First-principles data

CaLaP (I4/mmm) / r²SCAN+rVV10 / magnetic moment: 0.00 μB per atom
SnPtO4 (Cmmm), -1.5% (100) biaxial strain / SevenNet-l3i5 (machine-learned potential) / volume: 11.7 Å³ per atom
Na3TmBr6 (C2) / r²SCAN+rVV10 / volume: 29.6 Å³ per atom
copper hydroxyfluoride (P21/c) / r²SCAN+rVV10 shifted to the HSE06 gap / refractive index at long wavelengths: 1.68 / electronic permittivity: 2.81 / refractive index at 589 nm: 1.70 / birefringence at long wavelengths: 0.083 / birefringence at 589 nm: 0.096 / Abbe number: 32
bixbyite indium oxide (Ia-3), Si incorporated on the In sublattice complexed with Ti incorporated on the In sublattice / PBE0 / binding energy (positive if they attract) (Si_In(+1) + Ti_In(+1) → Si_In–Ti_In(+2)): 0.15 eV
IGZO (P2/m), N incorporated on the O sublattice complexed with Sn incorporated on the In sublattice, alloy with ordered site occupancy / HSE06 (remark: N_O–Sn_In(+5) may not be converged; N_O(+5) may not be converged) / binding energy (positive if they attract) (Fermi level at the valence band's top): -1.47 eV
barium metavanadate (P-31m), mobile holes (h⁺) / r²SCAN + spin-orbit coupling / Seebeck coefficient at 900 K (doping 1e+18 per cm³): 721 μV/K / Seebeck coefficient at 900 K (doping 1e+19 per cm³): 524 μV/K / Seebeck coefficient at 900 K (doping 1e+20 per cm³): 332 μV/K / Seebeck coefficient at 900 K (doping 1e+21 per cm³): 175 μV/K
SrNi4Ga2 (I4/mcm) / r²SCAN / nearest neighbours (Ni–Ni): 2.37 Å / nearest neighbours (Ni–Ga): 2.48 Å / nearest neighbours (Sr–Ni): 2.99 Å
C15H10F2N2O5 (Pc) / r²SCAN+rVV10 / electron density of states mass: 4.4 m_e / effective density of conduction states at 300 K: 2.3e+20 per cm³ / distance to the next conduction band: 0.00 eV / hole mass: 14 m_e / hole density of states mass: 8.0 m_e / effective density of valence states at 300 K: 5.6e+20 per cm³
KEuVO4 (Cmcm) / r²SCAN / site moments (Eu): 6.59 μB / site moments (V): 0.16 μB
AuSnAs (C2) / r²SCAN + spin-orbit coupling (remark: The undoped crystal's own electrons and holes change the coefficient by 10 μV/K or more up to 10¹⁹ per cm³ at 300 K, up to 10²⁰ at 600 K and up to 10²⁰ at 900 K, and the second set's often at heavier doping and lower temperature too. Those values, of which some even have their sign reversed, hang on the gap, and on giving electrons and holes the same relaxation time. r2SCAN usually makes a gap too narrow. HSE06 gives these bands a gap of 0.14 eV) / undoped Seebeck coefficient (third, 300 K): -102 μV/K / undoped Seebeck coefficient (third, 600 K): -134 μV/K / undoped Seebeck coefficient (third, 900 K): -123 μV/K
RbVN2 (I-42d) / PBEsol / formation energy: -0.83 eV per atom
In5P4Sb (Imm2), -2.4% (100) biaxial strain / MACE-MPA-0 (machine-learned potential) (remark: without LO-TO splitting) / highest zone-center phonon: 337 cm⁻¹
BaGa4Al3 (P4/mmm) / r²SCAN / states at the Fermi level: 0.25 per eV per atom
CuAgGa (P4/nmm) / r²SCAN / field gradient Vzz (Ga): -2.48 ×10²¹ V/m² / field gradient's asymmetry (Ga): 0.00 / quadrupole coupling size (Ga): 10.2 MHz / highest NQR line (Ga): 5.12 MHz
Ca2Rh4InSb3 (P-4m2), neutral Sb vacancy (4-fold site), 30-atom cell, from the pure elements / PBEsol / formation energy: 2.63 eV
amorphous Sb25Ga6Si6Se63 / r²SCAN+D3 (remark: a learned potential made the glass) / formation energy: -0.279 eV/atom
Sc2SnGeO5 (P3m1) / r²SCAN+rVV10 / volume: 13.4 Å³ per atom
Ba3MgPtO6 (R-3c), at 600 K / r²SCAN / lattice thermal conductivity (a): 2.2 W/(m K) / lattice thermal conductivity (b): 2.2 W/(m K) / lattice thermal conductivity (c): 3.4 W/(m K)
Ge3SSe2Te3 (P3m1) / LDA / density of states within about 0.2 eV of the Fermi level: 0.617 states/eV per atom
Ca2UF8 (I4/mmm) / r²SCAN+U / formation energy: -4.10 eV per atom
ZnAl1.5V0.5O4 (I41/amd), random solid solution / HSE06 / theoretical band gap: 3.09 eV
ZnAl2O4 (100) on top of K2PtS2 (011) / r²SCAN+rVV10 / work of separation: 1.06 J/m² / shortest distance across: 2.24 Å
CoMn5O12 (C2/m), 300 K / r²SCAN+U+rVV10 / median speed (heat carriers along the best direction): 4.4 km/s / median lifetime (heat carriers along the best direction): 15 ps
La12Ru6In (Im-3) / r²SCAN / mean Bader basin volume (La): 28.1 Å³ / mean Bader basin volume (Ru): 26.5 Å³ / mean Bader basin volume (In): 48.4 Å³
RbNa2Mn3(P2O7)2Cl (C2/c) / r²SCAN+U shifted to the HSE06 gap / onset of direct absorption at 1 per μm: 6.07 eV / theoretical onset above band gap: 0.91 eV / onset of direct absorption at 10 per μm: 7.11 eV / direct absorption at 589 nm: 0.00 per μm / efficiency of an ideal solar cell 0.5 μm thick by direct absorption: 0.0 %
La2MgPd4Al3 (P-4m2) / r²SCAN / elastic constant (C11): 117 GPa / elastic constant (C12): 76.1 GPa / elastic constant (C13): 86.0 GPa / elastic constant (C33): 114 GPa / elastic constant (C44): 24.0 GPa / elastic constant (C66): 6.6 GPa
La2Ni3GaGe4 (P-4m2) / r²SCAN / mean Bader basin volume (La): 20.8 Å³ / mean Bader basin volume (Ni): 14.8 Å³ / mean Bader basin volume (Ga): 16.2 Å³ / mean Bader basin volume (Ge): 18.6 Å³
CuAu-I ordered InGaAs2, Te incorporated on the As sublattice complexed with Zn incorporated on the Ga sublattice, alloy with ordered site occupancy / r²SCAN / binding energy (positive if they attract) (Te_As(+1) + Zn_Ga(-1) → Te_As–Zn_Ga(0)): 0.42 eV
Rb(NH3)2Br (C2/c) / HSE06 / theoretical band gap: 5.38 eV
MgZn2In2O6 (R3m), +1% (11-20) biaxial strain / MACE-MPA-0 (machine-learned potential) / volume: 13.4 Å³ per atom
MnBr2Cl (Pnna) / r²SCAN+U+rVV10 / states at the Fermi level per eV per atom of its element (Mn 3d): 0.37 / states at the Fermi level per eV per atom of its element (Br 4p): 0.44 / states at the Fermi level per eV per atom of its element (Cl 3p): 0.29